Computed values

| Compound | Symmetry | Case | Theory | Result | observed |
|---|---|---|---|---|---|
| BeZnSeTe | R3m | +3% uniaxial strain along [1-100] | PBEsol on HSE06 bands with spin–orbit coupling | electron mobility at 300 K (mean over directions) 644.6 cm²/(V s); electron mobility at 300 K (along the stress) 661.8 cm²/(V s); electron mobility at 300 K (across the stress, on average) 636.0 cm²/(V s); hole mobility at 300 K (mean over directions) 177.5 cm²/(V s); hole mobility at 300 K (along the stress) 152.6 cm²/(V s); hole mobility at 300 K (across the stress, on average) 190.0 cm²/(V s) | - |
| zinc-blende cadmium selenide | - | +3% biaxial strain in the (111) plane | PBEsol on HSE06 bands with spin–orbit coupling | electron mobility at 300 K (mean over directions) 700.9 cm²/(V s); electron mobility at 300 K (in the strained plane, on average) 703.3 cm²/(V s); electron mobility at 300 K (normal to the strained plane) 696.1 cm²/(V s); hole mobility at 300 K (mean over directions) 59.66 cm²/(V s); hole mobility at 300 K (in the strained plane, on average) 34.11 cm²/(V s); hole mobility at 300 K (normal to the strained plane) 110.8 cm²/(V s) | unstrained CdSe (zincblende, F-43m): hole mobility = 10 cm²/(V s) (intrinsic); unstrained CdSe (β, F-43m): electron mobility = 500 cm²/(V s) (single crystal, 300 K, largest measured, nearly pure) |
| chalcopyrite GaAlP₂ | - | +1.5% biaxial strain in the (001) plane | PBEsol on HSE06 bands with spin–orbit coupling | electron mobility at 300 K (mean over directions) 436.2 cm²/(V s); electron mobility at 300 K (in the strained plane, on average) 582.0 cm²/(V s); electron mobility at 300 K (normal to the strained plane) 144.6 cm²/(V s); hole mobility at 300 K (mean over directions) 292.7 cm²/(V s); hole mobility at 300 K (in the strained plane, on average) 253.8 cm²/(V s); hole mobility at 300 K (normal to the strained plane) 370.6 cm²/(V s) | - |